Simulation summary

r²SCAN gives CaFe2Al10 in Cmcm, no. 63 an E above hull of 0.0 meV/atom, a cohesive energy (E_coh) of 3.88 eV/atom, an electronic DOS g(EF) of 0.20 per eV per atom, an unrenormalized Sommerfeld coefficient γ0 of 6.1 mJ/(mol K²) and a density ρ of 3.45 g/cm^3. r²SCAN gives Sr3Pt3Ga8 in Immm, no. 71 an E above hull of 97 meV/atom, a cohesive energy (E_coh) of 3.91 eV/atom, an electronic DOS g(EF) of 0.23 per eV per atom, an unrenormalized Sommerfeld coefficient γ0 of 7.6 mJ/(mol K²), a density ρ of 8.16 g/cm^3 and a spin-orbit-corrected formation energy per atom of -0.670 eV/atom. r²SCAN gives Ta2VMn3 in P63/mmc, no. 194 an E above hull of 21 meV/atom, a cohesive energy (E_coh) of 5.19 eV/atom, an electronic DOS g(EF) of 0.85 per eV per atom, an unrenormalized Sommerfeld coefficient γ0 of 12.00 mJ/(mol K²), a density ρ of 11.23 g/cm^3 and a spin-orbit-corrected formation energy per atom of -0.145 eV/atom. r²SCAN gives RhIr4Al5 in P4/mmm, no. 123 an E above hull of 0.0 meV/atom, a cohesive energy (E_coh) of 6.26 eV/atom, an electronic DOS g(EF) of 0.19 per eV per atom, an unrenormalized Sommerfeld coefficient γ0 of 4.4 mJ/(mol K²), a density ρ of 12.51 g/cm^3 and a spin-orbit-corrected formation energy per atom of -1.042 eV/atom. r²SCAN gives SrPd2Ga5 in Immm, no. 71 an E above hull of 37 meV/atom, a cohesive energy (E_coh) of 3.59 eV/atom, an electronic DOS g(EF) of 0.27 per eV per atom, an unrenormalized Sommerfeld coefficient γ0 of 5.04 mJ/(mol K²) and a density ρ of 7.18 g/cm^3. r²SCAN gives MnPd4In in C2/m an E above hull of 52 meV/atom, a cohesive energy (E_coh) of 4.14 eV/atom, an electronic DOS g(EF) of 0.35 per eV per atom, an unrenormalized Sommerfeld coefficient γ0 of 4.92 mJ/(mol K²) and a density ρ of 10.51 g/cm^3. r²SCAN gives Hf3Ir2Sn3 in P-62m, no. 189 an E above hull of 77 meV/atom, a cohesive energy (E_coh) of 6.01 eV/atom, an electronic DOS g(EF) of 0.48 per eV per atom, an unrenormalized Sommerfeld coefficient γ0 of 9.12 mJ/(mol K²), a density ρ of 13.37 g/cm^3 and a spin-orbit-corrected formation energy per atom of -0.615 eV/atom. r²SCAN predicts that Y6Ga2Al in P-62m has an E above hull of 42 meV/atom, a cohesive energy (E_coh) of 4.22 eV/atom, an electronic DOS g(EF) of 0.57 per eV per atom, an unrenormalized Sommerfeld coefficient γ0 of 12.15 mJ/(mol K²) and a density ρ of 4.76 g/cm^3. r2SCAN+rVV10 gives La4IrTe3 in P2/c, no. 13 an E above hull of 6 meV/atom, a cohesive energy (E_coh) of 5.59 eV/atom, an electronic DOS g(EF) of 0.55 per eV per atom, an unrenormalized Sommerfeld coefficient γ0 of 10.48 mJ/(mol K²), a density ρ of 7.14 g/cm^3 and a spin-orbit-corrected formation energy per atom of -1.579 eV/atom. r²SCAN gives Mg3RhAu2 in P4/mmm, no. 123 an E above hull of 15 meV/atom, a cohesive energy (E_coh) of 3.48 eV/atom, an electronic DOS g(EF) of 0.28 per eV per atom, an unrenormalized Sommerfeld coefficient γ0 of 4.02 mJ/(mol K²), a density ρ of 9.55 g/cm^3 and a spin-orbit-corrected formation energy per atom of -0.586 eV/atom. r²SCAN predicts that La2Zn4Al3Si in P-4m2, no. 115 has an E above hull of 56 meV/atom, a cohesive energy (E_coh) of 3.37 eV/atom, an electronic DOS g(EF) of 0.29 per eV per atom, an unrenormalized Sommerfeld coefficient γ0 of 6.8 mJ/(mol K²) and a density ρ of 5.50 g/cm^3. r²SCAN gives CoIrGa2 in P4/mmm an E above hull of 58 meV/atom, a cohesive energy (E_coh) of 4.70 eV/atom, an electronic DOS g(EF) of 0.27 per eV per atom, an unrenormalized Sommerfeld coefficient γ0 of 2.52 mJ/(mol K²), a density ρ of 12.69 g/cm^3 and a spin-orbit-corrected formation energy per atom of -0.304 eV/atom. r²SCAN gives Ca2MgAu3Ge4 in P-4m2 an E above hull of 96 meV/atom, a cohesive energy (E_coh) of 3.67 eV/atom, an electronic DOS g(EF) of 0.31 per eV per atom, an unrenormalized Sommerfeld coefficient γ0 of 7.3 mJ/(mol K²), a density ρ of 7.96 g/cm^3 and a spin-orbit-corrected formation energy per atom of -0.518 eV/atom. r²SCAN gives ScTaCoRu in F-43m an E above hull of 55 meV/atom, a cohesive energy (E_coh) of 6.18 eV/atom, an electronic DOS g(EF) of 0.33 per eV per atom, an unrenormalized Sommerfeld coefficient γ0 of 3.08 mJ/(mol K²), a density ρ of 10.37 g/cm^3 and a spin-orbit-corrected formation energy per atom of -0.427 eV/atom. r²SCAN gives HfCuZn in P-6m2, no. 187 an E above hull of 64 meV/atom, a cohesive energy (E_coh) of 4.10 eV/atom, an electronic DOS g(EF) of 0.73 per eV per atom, an unrenormalized Sommerfeld coefficient γ0 of 5.13 mJ/(mol K²), a density ρ of 10.84 g/cm^3 and a spin-orbit-corrected formation energy per atom of -0.191 eV/atom. r²SCAN gives V2Ni4Pt3 in C2/m, no. 12 an E above hull of 47 meV/atom, a cohesive energy (E_coh) of 5.34 eV/atom, an electronic DOS g(EF) of 0.78 per eV per atom, an unrenormalized Sommerfeld coefficient γ0 of 16.47 mJ/(mol K²), a density ρ of 13.52 g/cm^3 and a spin-orbit-corrected formation energy per atom of -0.343 eV/atom. r²SCAN predicts that Mg14ZnSb in P-6m2 has an E above hull of 68 meV/atom, a cohesive energy (E_coh) of 1.78 eV/atom, an electronic DOS g(EF) of 0.34 per eV per atom, an unrenormalized Sommerfeld coefficient γ0 of 12.8 mJ/(mol K²), a density ρ of 2.50 g/cm^3 and a spin-orbit-corrected formation energy per atom of -0.028 eV/atom. r²SCAN predicts that BaAg3 in Pnma, no. 62 has an E above hull of 27 meV/atom, a cohesive energy (E_coh) of 2.86 eV/atom, an electronic DOS g(EF) of 0.34 per eV per atom, an unrenormalized Sommerfeld coefficient γ0 of 3.20 mJ/(mol K²) and a density ρ of 7.52 g/cm^3. r²SCAN predicts that K5CdF8 in I-4, no. 82 has an E above hull of 43 meV/atom, a cohesive energy (E_coh) of 3.50 eV/atom, an electronic DOS g(EF) of 0.77 per eV per atom, an unrenormalized Sommerfeld coefficient γ0 of 25.3 mJ/(mol K²) and a density ρ of 3.43 g/cm^3. r²SCAN gives Sc2MgInN in P4/mmm, no. 123 an E above hull of 65 meV/atom, a cohesive energy (E_coh) of 4.45 eV/atom, an electronic DOS g(EF) of 0.10 per eV per atom, an unrenormalized Sommerfeld coefficient γ0 of 1.15 mJ/(mol K²) and a density ρ of 4.69 g/cm^3. r²SCAN gives BaNi2In in Pmma, no. 51 an E above hull of 137 meV/atom, a cohesive energy (E_coh) of 3.59 eV/atom, an electronic DOS g(EF) of 0.77 per eV per atom, an unrenormalized Sommerfeld coefficient γ0 of 7.28 mJ/(mol K²) and a density ρ of 6.96 g/cm^3. r²SCAN gives Ca2Rh3PtSn4 in P-4m2, no. 115 an E above hull of 56 meV/atom, a cohesive energy (E_coh) of 4.59 eV/atom, an electronic DOS g(EF) of 0.60 per eV per atom, an unrenormalized Sommerfeld coefficient γ0 of 14.2 mJ/(mol K²), a density ρ of 8.22 g/cm^3 and a spin-orbit-corrected formation energy per atom of -0.661 eV/atom. r2SCAN+rVV10 gives RbZrP2Se7 in C2, no. 5 an E above hull of 74 meV/atom, a cohesive energy (E_coh) of 3.67 eV/atom, an electronic DOS g(EF) of 0.09 per eV per atom, an unrenormalized Sommerfeld coefficient γ0 of 2.4 mJ/(mol K²) and a density ρ of 4.16 g/cm^3. r²SCAN gives PdCu4Au3 in Pmma an E above hull of 11 meV/atom, a cohesive energy (E_coh) of 3.83 eV/atom, an electronic DOS g(EF) of 0.27 per eV per atom, an unrenormalized Sommerfeld coefficient γ0 of 5.20 mJ/(mol K²), a density ρ of 13.93 g/cm^3 and a spin-orbit-corrected formation energy per atom of -0.102 eV/atom. r²SCAN gives La2MnCuN in P4/mmm an E above hull of 50 meV/atom, a cohesive energy (E_coh) of 4.60 eV/atom, an electronic DOS g(EF) of 0.75 per eV per atom, an unrenormalized Sommerfeld coefficient γ0 of 8.80 mJ/(mol K²) and a density ρ of 6.58 g/cm^3. r²SCAN predicts that Ca2Ni3ZnP4 in P-4m2, no. 115 has an E above hull of 84 meV/atom, a cohesive energy (E_coh) of 4.14 eV/atom, an electronic DOS g(EF) of 0.31 per eV per atom, an unrenormalized Sommerfeld coefficient γ0 of 7.2 mJ/(mol K²) and a density ρ of 4.94 g/cm^3. r²SCAN gives Ba2Ru2P2N in C2/m, no. 12 an E above hull of 88 meV/atom, a cohesive energy (E_coh) of 4.94 eV/atom, an electronic DOS g(EF) of 0.41 per eV per atom, an unrenormalized Sommerfeld coefficient γ0 of 6.79 mJ/(mol K²) and a density ρ of 6.40 g/cm^3. r²SCAN gives VFeAl12 in Amm2, no. 38 an E above hull of 67 meV/atom, a cohesive energy (E_coh) of 3.84 eV/atom, an electronic DOS g(EF) of 0.31 per eV per atom, an unrenormalized Sommerfeld coefficient γ0 of 10.2 mJ/(mol K²) and a density ρ of 3.31 g/cm^3. r²SCAN gives Ti4PdAu in P4/mmm, no. 123 an E above hull of 38 meV/atom, a cohesive energy (E_coh) of 4.78 eV/atom, an electronic DOS g(EF) of 0.61 per eV per atom, an unrenormalized Sommerfeld coefficient γ0 of 8.64 mJ/(mol K²), a density ρ of 8.31 g/cm^3 and a spin-orbit-corrected formation energy per atom of -0.417 eV/atom. r²SCAN gives NbVCu2Si4 in P4mm, no. 99 an E above hull of 22 meV/atom, a cohesive energy (E_coh) of 5.08 eV/atom, an electronic DOS g(EF) of 0.16 per eV per atom, an unrenormalized Sommerfeld coefficient γ0 of 3.04 mJ/(mol K²) and a density ρ of 6.01 g/cm^3. r²SCAN gives Mg3RhAg2In3 in P-62m, no. 189 an E above hull of 18 meV/atom, a cohesive energy (E_coh) of 2.89 eV/atom, an electronic DOS g(EF) of 0.28 per eV per atom, an unrenormalized Sommerfeld coefficient γ0 of 5.85 mJ/(mol K²) and a density ρ of 7.00 g/cm^3. r²SCAN gives CaTa4N6 in Cmcm, no. 63 an E above hull of 59 meV/atom, a cohesive energy (E_coh) of 7.02 eV/atom, an electronic DOS g(EF) of 0.16 per eV per atom, an unrenormalized Sommerfeld coefficient γ0 of 4.2 mJ/(mol K²), a density ρ of 11.23 g/cm^3 and a spin-orbit-corrected formation energy per atom of -1.315 eV/atom.